First-principles data

K2SnZn2Te4 (space group C2/m) | PBEsol (remark: doubtful) | electron effective mass: 0.43 m_e
Ca3LaAlAs4 (space group P-6m2) | r²SCAN | magnetic moment: 0.00 μB/atom
La8Ir3PdTe4 (space group R-3m) | r2SCAN+rVV10 | mean interband ε2 from 800 to 2500 nm: 8.7
InGaP2(100) [zincblende (110)] on a MoSe2(0001) substrate, lattice match 2 | r2SCAN+rVV10 | work of separation: 0.297 J/m² | shortest distance across: 3.34 Å | interface dipole: 0.100 eV
LiNpCu2P2 (space group P-3m1) | r²SCAN | magnetisation: 0.51 T | spin polarisation at Fermi level: 65 %
PmSmTb2N4 (space group P2/m) | HSE06 (remark: 4f levels left out) | computed band gap: 0.69 eV
TiFeCuIn (space group F-43m) | r2SCAN+SOC (remark: not the ground state; doubtful) | magnetic moment: 0.37 μB/atom
LaPtZn2Si (space group Imm2) | r²SCAN | plasma frequency: 4.88 eV | rms Fermi velocity: 6.05 ×10⁵ m/s | resistivity times mean free path: 13.5 ×10⁻¹⁶ Ω m² | lowest plasma frequency: 4.58 eV | highest plasma frequency: 5.15 eV | resistivity times mean free path along best axis: 11.8 ×10⁻¹⁶ Ω m²
RbLiO (space group F-43m) | PBEsol | lowest optical phonon at the zone centre (negative if imaginary): 95.02 cm⁻¹ | mean electronic relative permittivity: 3.562 | onset of strong absorption (10 per μm): 2.998 eV | reflectance at 589 nm: 13.17 % | refractive index at 589 nm: 2.139 | extinction coefficient at 589 nm: 0.000
K2HgSe (space group Fm-3m) | r2SCAN+rVV10 | energy above hull: 42 meV/atom | cohesive energy: 2.25 eV/atom | density: 4.91 g/cm³ | formation energy with spin-orbit coupling: -0.914 eV/atom
NbW3S6Se2 (space group P3m1), P incorporated on the Se sublattice (site 2 of 2), 1 in 8 | MGGAC | density of states within about 0.4 eV of the Fermi level: 0.277 states/eV per atom
MgVI4 (space group P2/m), sheet, 2 layers | rVV10 | cleavage energy: 0.29 J/m2